Calculated properties

formula; symmetry; theory; result
NbHf₂CN₂; #164; r²SCAN; "unit cell volume 69.56 Å³; number of formula units Z 1"
Sn₂Ca; #227; HSE12s; "unit cell volume 694.5 Å³; number of atoms in the cell 24"